First-principles data

We ran r2SCAN on orthorhombic Sc2PdS (No. 63) and found that its N(EF) is 0.49 per eV per atom.

We ran r2SCAN on cubic MgCu4Ag (No. 216) and found that its N(EF) is 0.32 per eV per atom.